| Crystal | Space group | Theory | Remark | Net moment per formula unit [μB] |
|---|---|---|---|---|
| BaSn$_2$P$_2$ | R$\bar{3}$m | PBE | - | 0.00 |
| Zn$_7$(ClO$_4$)(NO$_3$)$_{13}$ | P3 | r2SCAN+rVV10 | - | 0.00 |
| C$_{14}$H$_{22}$CoN$_4$O$_{12}$ | P$\bar{1}$ | r2SCAN+rVV10 | - | 3.00 |
| PdCuAl$_4$ | P4/mmm | r2SCAN | - | 0.00 |
| Ce$_2$AsO$_2$ | P$\bar{3}$m1 | r2SCAN | the magnetic order is undecided | 0.00 |
| ScVO$_3$ | Ibca | r2SCAN | the magnetic order is undecided | 2.0 |
| magnesium sulphide (MgS) | Cmcm | r2SCAN | - | 0.00 |
| CuBO$_3$ | Pmma | r2SCAN+U+rVV10 | - | 0.00 |
| La$_4$Be$_{61}$Si$_6$ | P3 | r2SCAN | - | 0.00 |
| ScHf$_2$V | Pmm2 | WC | another spin order may be lower | 0.93 |
| Sc3NiPd2Ga3 | P-62m | r2SCAN | - | 0.00 |
| LaCo$_2$As$_2$ | I4/mmm | r2SCAN | - | 2.02 |